Computed values

## La2TeS2 (space group P-3m1)
r²SCAN+rVV10 results
E(VB) − E(VB−1): 0.22 eV

## orthorhombic CdCsMgP2Rb (space group Pmm2, no. 25)
r2SCAN meta-GGA results
crystal density: 4.051 g cm⁻³
nearest-neighbor distance averaged over all atoms: 2.963 Å
avg. distance from Mg to its 4 NNs: 2.686 Å
avg. distance from Cd to its 4 NNs: 2.686 Å

## hexagonal AgCuGa2O4 (space group P-6m2, no. 187)
r²SCAN+SOC results
remark: The undoped crystal's own electrons and holes change the coefficient by 10 μV/K or more up to 10¹⁹ per cm³ at 600 K and up to 10²⁰ at 900 K, and the second set's often at heavier doping and lower temperature too. Those values, of which some even have their sign reversed, hang on the gap, and on giving electrons and holes the same relaxation time. r2SCAN usually makes a gap too narrow. HSE06 gives these bands a gap of 1.64 eV
intrinsic Seebeck coefficient at 600 K: -313 μV/K
intrinsic Seebeck coefficient at 900 K: -196 μV/K

## triclinic C20H36NiS8 (space group P-1, no. 2)
HSE06 hybrid DFT results
computed band gap: 0.70 eV